formula & symmetry & theory & result \\
\hline
KV2S2O & P4/mmm, no. 123 & MACE-MPA-0 (machine-learned potential) & unit cell volume 113.7 Å³; number of atoms in the cell 6 \\
Mo2N (dimolybdenum nitride) & Pmmn, no. 59 & r²SCAN & volume of the unit cell 71.70 Å³; number of atoms in the cell 6; volume per atom 11.95 Å³ \\
K2CuHgF6 & I4/m, no. 87 & r2SCAN+U & unit cell volume 306.8 Å³; number of formula units Z 2 \\
Li2Sc3Mg2Ni4Zn3Sb7 & I-4m2, no. 119 & HSE06 & unit cell volume 820.3 Å³; number of atoms in the cell 42; volume per atom 19.53 Å³ \\